Calculated properties

Q: What does r2SCAN give for B3 beryllium sulfide (+1.6% [111] uniaxial strain)?
A: The calculated direct gap Eg,dir is 5.973 eV.

Task: estimate the r2SCAN result for tetragonal CaLiSb (space group P4/nmm, no. 129) (biaxial ε∥ = +3%, (001) plane).
Answer: calculated band gap Eg 1.21 eV

Task: estimate the PBE result for Sc2RuGa (space group Fm-3m).
Answer: crystallographic density Dx 6.14 g/cm³, decomposition energy (negative if stable) 61 meV atom⁻¹, cohesive energy 4.99 eV per atom and total density of states (TDOS) at EF 0.52 per eV per atom

Q: What does r2SCAN give for trigonal CuNiSn2 (space group P-3m1, no. 164) (using the AuCuSn2 cell parameters)?
A: The resistivity–mean free path product in the basal plane is 9.309 10⁻¹⁶ Ω m² and the ρλ along the c-axis is 13.87 10⁻¹⁶ Ω m².

Q: What does r2SCAN give for orthorhombic MoN2Ta (space group Pmmn, no. 59)?
A: The crystallographic density Dx is 12.12 g/cm³, the cohesive energy is 6.70 eV per atom and the total density of states (TDOS) at EF is 0.18 per eV per atom.

Q: What does r2SCAN give for PaRhPb (space group F-43m)?
A: The crystallographic density Dx is 12.35 g/cm³, the decomposition energy (negative if stable) is 69 meV atom⁻¹ and the cohesive energy is 5.42 eV per atom.

Q: What does PET-OMAD-S (machine-learned potential) give for orthorhombic InI (indium(I) iodide) (space group Cmcm, no. 63) (pressure: 4 GPa)?
A: The bulk modulus is 42 GPa.

Task: estimate the PBEsol result for tetragonal ordered W0.25Mo0.75 (space group P4/mmm, no. 123).
Answer: mean atomic volume 15.4 Å^3/atom

Q: What does r²SCAN+rVV10 give for rhombohedral ordered Hg0.25Cd0.75 (space group R-3m, no. 166)?
A: The formation energy from the elements is 0.01 eV per atom.
In the lab, Cd3Hg (phase not stated) shows a formation enthalpy of -6.52 kJ/mol.

Task: estimate the r2SCAN result for CsAlSe2 (space group C2/c).
Answer: net spin moment 0.00 μB per atom

Task: estimate the r²SCAN+rVV10 result for tetragonal AuCsF3 (space group I4/mmm, no. 139).
Answer: mean atomic volume 19.7 Å^3/atom

Task: estimate the LDA result for the (11-20) surface of ferroelectric LiTaO3 (space group R3c) (7.6 Å film).
Answer: calculated band gap Eg 3.09 eV
Measurements on bulk LiTaO3 (R3c) find a band gap of 4.7 eV.